Simulation summary

r2SCAN predicts that MnSr2S3 [Pnma] (at 300 K) has a median speed of the phonons responsible for heat conduction along the easiest heat-flow direction of 1.8 km s⁻¹ and a median lifetime of heat-carrying phonons along the direction of highest thermal conductivity of 5.8 ps.

r2SCAN predicts that TaAgTeO6 [P-31c] (at 300 K) has a median speed of the phonons responsible for heat conduction along the easiest heat-flow direction of 1.9 km s⁻¹ and a median lifetime of heat-carrying phonons along the direction of highest thermal conductivity of 4.1 ps.